Computed values

BiCu2S4Y (Pm)
functional: DFT-r2SCAN
cell volume V: 167.1 Å³
number of formula units Z: 1

MnSi2 (Fddd)
functional: DFT-r2SCAN
cell volume V: 279.1 Å³
number of formula units Z: 8
volume per atom: 11.63 Å³

HfNiSi (F-43m)
functional: RPBE
cell volume V: 198.0 Å³
number of atoms in the cell: 12

LiCe2O2S2 (C2/m)
functional: DFT-r2SCAN
cell volume V: 240.2 Å³
number of formula units Z: 2

CoFeMnPt (P4mm)
functional: DFT-PBEsol
cell volume V: 50.68 Å³
number of atoms in the cell: 4

wolframite-type FeMoO4
functional: DFT-PBEsol
cell volume V: 126.4 Å³
number of atoms in the cell: 12
volume per atom: 10.54 Å³

LuAgO (P4/nmm)
functional: DFT-r2SCAN
cell volume V (6 atoms): 104.0 Å³

AcLiN4Np2 (Cmcm)
functional: DFT-r2SCAN
cell volume V (Z = 4): 477.1 Å³

scheelite-type LuO4V (I4_1/a)
functional: BEEF-vdW
cell volume V: 284.0 Å³
number of formula units Z: 4
volume per atom: 11.84 Å³

Ca3CuLi8N12P3Sr3 (P2_1)
functional: DFT-HSE06
cell volume V (Z = 2): 732.0 Å³

BaHf2O6Pb (Imm2)
functional: DFT-PBEsol
cell volume V: 285.9 Å³
number of formula units Z: 2

CsLaS2 (R3m)
functional: TM
cell volume V (hexagonal axes, Z = 3): 385.4 Å³

Bi4Sb2Te9 (Cm)
functional: rev-vdW-DF2
cell volume V: 1023 Å³
number of atoms in the cell: 30

BaGe3Pt (I4mm)
functional: PET-OMAD-S (machine-learned potential)
cell volume V: 211.4 Å³
number of atoms in the cell: 10
volume per atom: 21.14 Å³

In2Se3 (P-3m1)
functional: HSE06+D3
cell volume V: 123.5 Å³
number of atoms in the cell: 5
volume per atom: 24.69 Å³

AlC3Ga2W6 (Cm)
functional: SG4
cell volume V (24 atoms): 309.8 Å³
volume per atom: 12.91 Å³

LaLiSb2 (P2_1/m)
functional: DFT-r2SCAN
cell volume V: 216.0 Å³
number of formula units Z: 2

CsAuS3 (P21/m)
functional: DFT-PBEsol
cell volume V: 283.9 Å³
number of atoms in the cell: 10

AlInS3 (R3m)
functional: DFT (LDA)
cell volume V (hexagonal axes): 307.6 Å³
number of formula units Z: 3

AgLaSe2 (Pm)
functional: r²SCAN+rVV10
cell volume V (4 atoms): 102.4 Å³
volume per atom: 25.59 Å³

Zn4S3O (P3m1)
functional: PBE+D3(BJ)
cell volume V: 142.7 Å³
number of formula units Z: 1

ThZr2 (P6/mmm)
functional: r²SCAN+rVV10
cell volume V (3 atoms): 79.80 Å³

CdS5Sn4 (I4/mmm)
functional: vdW-DF-C09
cell volume V: 473.5 Å³
number of atoms in the cell: 20

Zr2Ni2Sn (P4/mbm)
functional: DFT-r2SCAN
cell volume V: 170.8 Å³
number of formula units Z: 2

Hf4Mo2CN5 (P-3m1)
functional: PET-OMAD-S (machine-learned potential)
cell volume V: 131.0 Å³
number of formula units Z: 1

ScGa5As (Pc)
functional: DFT-r2SCAN
cell volume V (56 atoms): 1107 Å³

AlCuMn2O6 (C2/c)
functional: r²SCAN+U
cell volume V (Z = 4): 430.4 Å³

InSe (I4/mcm)
functional: DFT-PBEsol
cell volume V: 423.4 Å³
number of atoms in the cell: 16
volume per atom: 26.46 Å³

AuPd2Te6 (P-31m)
functional: DFT-r2SCAN
cell volume V: 228.4 Å³
number of formula units Z: 1
volume per atom: 25.38 Å³

CrFePdPt (Pmm2)
functional: DFT-PBEsol
cell volume V: 53.63 Å³
number of atoms in the cell: 4

O5TaV (Cmcm)
functional: DFT-r2SCAN
cell volume V: 466.8 Å³
number of atoms in the cell: 28

Ge6La3Pd20 (Fm-3m)
functional: DFT-r2SCAN
cell volume V (116 atoms): 1972 Å³